Simulation summary

## C4H12O14P2Zn in P-1
r2SCAN+rVV10 results
shear modulus: 17.3 GPa
Young's modulus: 43.3 GPa
Poisson ratio: 0.25
density: 2.27 g/cm³
hydrostatic bulk modulus: 27.5 GPa
universal anisotropy index: 1.4

## RhFeZr<sub>4</sub> in P4/mcc
r²SCAN results
shear modulus: 27.5 GPa
Young's modulus: 76.6 GPa
Poisson ratio: 0.39
density: 7.44 g/cm³
hydrostatic bulk modulus: 118 GPa
universal anisotropy index: 1.4

## Ti<sub>10</sub>Sb<sub>6</sub>P in P-31m
r²SCAN results
shear modulus: 68.7 GPa
Young's modulus: 174 GPa
Poisson ratio: 0.27
density: 6.70 g/cm³
hydrostatic bulk modulus: 126 GPa
universal anisotropy index: 0.32

## MnCs<sub>3</sub>F<sub>7</sub> in P4/mbm
r2SCAN+U results
shear modulus: 11.0 GPa
Young's modulus: 29.1 GPa
Poisson ratio: 0.32
density: 4.49 g/cm³
hydrostatic bulk modulus: 26.1 GPa
universal anisotropy index: 1.9

## Zn<sub>3</sub>Au<sub>4</sub>Ag<sub>2</sub> in C2/m
r²SCAN results
shear modulus: 25.6 GPa
Young's modulus: 72.0 GPa
Poisson ratio: 0.40
density: 13.6 g/cm³
hydrostatic bulk modulus: 126 GPa
universal anisotropy index: 4.0

## Sc<sub>5</sub>Si<sub>3</sub> in I4/mcm
r²SCAN results
shear modulus: 49.9 GPa
Young's modulus: 126 GPa
Poisson ratio: 0.26
density: 3.34 g/cm³
hydrostatic bulk modulus: 85.6 GPa
universal anisotropy index: 1.1
experimental value: Sc5Si3 (Mn5Si3 type, P63/mcm): density = 3.3 g/cm³

## KBaCu2Sb2 in P-3m1
r2SCAN+rVV10 results
shear modulus: 23 GPa
Young's modulus: 58 GPa

## VO in C2/m
r2SCAN+U results
shear modulus: 109 GPa
Young's modulus: 269 GPa

## ZnCoMn in I4mm
r²SCAN results
shear modulus: 73.1 GPa
Young's modulus: 185 GPa
Poisson ratio: 0.26
density: 7.92 g/cm³
hydrostatic bulk modulus: 130 GPa
universal anisotropy index: 2.7

## Zr<sub>2</sub>HfMg<sub>3</sub>N<sub>6</sub> in C2/m
r²SCAN results
shear modulus: 137 GPa
Young's modulus: 332 GPa
Poisson ratio: 0.21
density: 6.30 g/cm³
hydrostatic bulk modulus: 191 GPa
universal anisotropy index: 0.73

## Aurivillius-phase Ta<sub>2</sub>Bi<sub>2</sub>SrO<sub>9</sub> in Cmc2<sub>1</sub>
r2SCAN+rVV10 results
shear modulus: 69 GPa
Young's modulus: 162 GPa

## Mn<sub>2</sub>CoTe<sub>4</sub> in C2/m
r²SCAN results
shear modulus: 25.6 GPa
Young's modulus: 66.8 GPa
Poisson ratio: 0.30
density: 6.83 g/cm³
hydrostatic bulk modulus: 56.9 GPa
universal anisotropy index: 0.33

## ordered BaRhSn<sub>0.5</sub>Si<sub>0.5</sub> in P4mm
r2SCAN+rVV10 results
shear modulus: 19.4 GPa
Young's modulus: 48.0 GPa
Poisson ratio: 0.24
density: 5.89 g/cm³
hydrostatic bulk modulus: 24.6 GPa
universal anisotropy index: 3.3

## Cs3W2Cl9 in P63/mmc
r2SCAN+U+rVV10 results
shear modulus: 9.3 GPa
Young's modulus: 23.4 GPa
Poisson ratio: 0.26
density: 4.44 g/cm³
hydrostatic bulk modulus: 16.2 GPa
universal anisotropy index: 0.15

## CuPt<sub>9</sub>Nb<sub>2</sub> in P4/mmm
r²SCAN results
shear modulus: 98.3 GPa
Young's modulus: 261 GPa
Poisson ratio: 0.33
density: 18.2 g/cm³
hydrostatic bulk modulus: 256 GPa
universal anisotropy index: 0.42

## Ca2Rh3CuAs4 in P-4m2
r²SCAN results
shear modulus: 24.1 GPa
Young's modulus: 67.6 GPa
Poisson ratio: 0.40
density: 6.93 g/cm³
hydrostatic bulk modulus: 113 GPa
universal anisotropy index: 0.44